DFT results

1. MgMnRu₂ (No. 123): DFT (r2SCAN) optical absorption per unit volume of a small spherical particle in water between 400 and 700 nm 13 μm²/μm³, optical absorption per unit volume of a small spherical particle in water between 700 and 1350 nm 3.7 μm²/μm³
2. Zr₄C₃ (No. 12): DFT (r2SCAN) product of resistivity and electron mean free path along the least favourable axis 56.2 ×10⁻¹⁶ Ω m²
3. Y₇N₆F₂ (No. 166), (0001) slab: r2SCAN+rVV10 surface energy γ 0.4 J/m²
4. AlGeTe₃ (No. 162), lattice fixed to that of InGeTe₃: DFT (r2SCAN) calculated minimum direct energy gap 1.255 eV
5. AgTaWO₆ (No. 146): r2SCAN+rVV10 atomic volume 13 A^3/atom
6. Sc₆Pb₅ (No. 72): DFT (r2SCAN) (remark: metallic, and in good metals electrons carry most of the heat) Pugh ratio (K/G) 1.72, compressional wave velocity 3.89 km s⁻¹, transverse speed of sound 2.23 km s⁻¹, Debye velocity 2.47 km s⁻¹, Debye characteristic temperature 253 K, minimum lattice thermal conductivity 0.55 W/m-K
7. Hf₂WN (No. 71): hybrid DFT (HSE06) atomic volume 16 A^3/atom
8. Ca₃AlP₃ (No. 2): r2SCAN+rVV10 mean Ca Bader volume 15.2 Å^3, mean Al Bader volume 6.7 Å^3, mean P Bader volume 40.8 Å^3
9. calcium nitride fluoride (Ca₂NF) (No. 227), oxygen on the nitrogen site (O_N), at the allowed chemical potentials that minimize its formation energy: r2SCAN with HSE06 band edges (remark: further charges may be stable) defect formation energy at the valence band maximum (q = +1) -1.89 eV, defect formation energy at the valence band maximum (q = 0) 0.37 eV, defect formation energy at the valence band maximum (q = -1) 2.61 eV
10. Cd₂ZnSSe₂ (No. 36), +2.4% uniaxial deformation along [100]: hybrid DFT (HSE06) largest Se–ligand distance in the first coordination shell 2.674 Å, average strain perpendicular to the loading direction -0.822 %
11. BaLaMn₂O₅ (No. 123): r2SCAN+U real permittivity ε′ at 633 nm 3.5, imaginary part of the dielectric function at 633 nm 0.22
12. MgNi₂ (No. 194): DFT (r2SCAN) imaginary part of the interband dielectric function at 3 eV 8.9, imaginary part of the interband dielectric function at 5 eV 5.9
13. Mg₃Cr₂Al₁₈ (No. 227): DFT (r2SCAN) electric field gradient Vzz at Cr -1.53 ×10²¹ V/m², chromium electric field gradient (EFG) asymmetry parameter 0.00, magnitude of the Cr quadrupole coupling constant 5.54 MHz, highest nuclear quadrupole resonance frequency of chromium 2.77 MHz
14. KLi₆TaO₆ (No. 166), valence-band holes: HSE06+SOC thermoelectric power (TEP) at 600 K with doping of 1e+18 per cubic centimetre 710 uV/K, thermoelectric power (TEP) at 600 K with doping of 1e+19 per cubic centimetre 513 uV/K, thermoelectric power (TEP) at 600 K with doping of 1e+20 per cubic centimetre 320 uV/K, thermoelectric power (TEP) at 600 K with doping of 1e+21 per cubic centimetre 170 uV/K
15. B2 ScAl, neutral vacancy on the scandium sublattice (V_Sc), Sc-rich growth conditions: DFT (r2SCAN) formation energy E_f 1.4 eV
16. KSrCu₂Te₄ (No. 107), (105) slab: r2SCAN+rVV10 (remark: perhaps lowered by a distortion) surface energy γ 0.4 J/m²